Q: What does r2SCAN give for Na2CeCdO4 (P2/m)?
A: The average on-site force constant of Na is 50 N/m, the average on-site force constant of Ce is 301 N/m, the average on-site force constant of Cd is 120 N/m and the average on-site force constant of O is 115 N/m.

Q: What does vdW-DF2 give for C$_7$H$_3$F$_2$As (P2$_1$/m) (at 4 GPa)?
A: The electron effective mass m* is 2.33 m0.

Task: estimate the r2SCAN result for VCrB$_4$ (I-4m2).
Answer: partial DOS of V 3d states at E$_F$ per eV and V atom 0.85, partial DOS of Cr 3d states at E$_F$ per eV and Cr atom 0.70 and partial DOS of B 2p states at E$_F$ per eV and B atom 0.076

Task: estimate the r2SCAN result for a neutral Ga monovacancy in Cu$_2$GaAlO$_4$ (P-3m1) (Ga-rich growth conditions).
Answer: formation energy without structural relaxation 7.65 eV and change in total magnetic moment 3 μ_B